LaIrPtIn5 [Imm2]
functional: r2SCAN
unit cell volume: 365.1 Å³
number of atoms in the cell: 16

FePt2Mn [Pmmm]
functional: vdW-DF-cx
remark: not the ground state
unit cell volume (4 atoms): 56.14 Å³
volume per atom: 14.03 Å³

Cd1 Cu1 O8 W2 [#3]
functional: LDA
cell volume (12 atoms): 135.8 Å³

Ag2 In5 Sr1 [#71]
functional: r2SCAN
unit-cell volume (16 atoms): 402.8 Å³

Cs1 P1 S2 Se2 Sr1 [#62]
functional: r2SCAN+rVV10
volume of the conventional unit cell: 795.5 Å³
number of atoms in the cell: 28

Mo1 Te1 [#12]
functional: r2SCAN+rVV10
volume of the unit cell (Z = 24): 1265 Å³

Rh1 Ru1 [#59]
functional: HSE06
unit cell volume: 53.40 Å³
number of formula units Z: 2

Pb1 S1 Se1 Sn1 [#123]
functional: PET-OMat-S (machine-learned potential)
unit cell volume: 110.2 Å³
number of atoms in the cell: 4

Hf2 Mo1 N3 [#164]
functional: PBEsol
cell volume (6 atoms): 65.05 Å³

Au1 Cu1 F6 [#148]
functional: rev-vdW-DF2
conventional cell volume (hexagonal axes): 320.7 Å³
number of formula units Z: 3

C15 GdRh2
functional: BEEF-vdW
unit cell volume (Z = 8): 443.0 Å³

TaWV2C4 [P3m1]
functional: PBEsol
unit cell volume (Z = 1): 79.64 Å³
volume per atom: 9.955 Å³